Computed values

According to r2SCAN+U, Ba2Nd2Fe4O11 [Cmmm] has a volume of the unit cell (Z = 2) of 486.4 Å³.

According to r2SCAN-L, Al₆PtNiRh₄ [I4/mmm, no. 139] has a unit cell volume (Z = 2) of 320.3 Å³.

At the HSEsol level, Ga₂NiCuCa [I4̄m2, no. 119] shows a volume of the conventional unit cell of 170.4 Å³ and a number of atoms in the cell of 10.

At the r2SCAN level, Ca2MgSi2O7 [P21/c] shows a unit cell volume of 589.9 Å³ and a number of atoms in the cell of 48.

According to r2SCAN+D3(BJ), AlInTe₂ [P6̄m2, no. 187] has a volume of the unit cell of 269.0 Å³ and a number of formula units Z of 2.

According to r2SCAN, Ni₄FeMn₅ [P4/m, no. 83] has a unit cell volume of 124.6 Å³ and a number of formula units Z of 1.

At the PET-OMat-S (machine-learned potential) level, NiAs-type SnIr shows a cell volume of 79.64 Å³ and a number of formula units Z of 2.

According to r2SCAN, K₄OBrI [I4mm, no. 107] has a unit cell volume (Z = 2) of 462.4 Å³ and a volume per atom of 33.03 Å³.

At the r2SCAN level, AlScAgLiSe₄ [Ama2, no. 40] shows a unit cell volume of 816.7 Å³, a number of formula units Z of 4 and a volume per atom of 25.52 Å³.

At the LDA level, VCs₃O₄ [I4̄2m, no. 121] shows a unit cell volume (Z = 2) of 381.7 Å³.

At the HSE06 level, WZrC2 [R-3m] shows a cell volume V (hexagonal axes) of 135.7 Å³ and a number of atoms in the cell of 12.

At the r2SCAN+rVV10 level, K5BP2Cl2 [Cmmm] shows a unit-cell volume (20 atoms) of 609.2 Å³.